| Formula | Symmetry | Method | Remark | Magnetic moment per formula unit [μB] |
|---|---|---|---|---|
| MgAgSn | F-43m, No. 216 | r2SCAN | - | 0.00 |
| LiAl2B4N | R-3m, No. 166 | r2SCAN | - | 0.00 |
| sodium auride (NaAu) | Fd-3m, No. 227 | r2SCAN | - | 0.00 |
| Ba6Gd2W3O18 | R-3, No. 148 | r2SCAN | the magnetic order is undecided | 14.00 |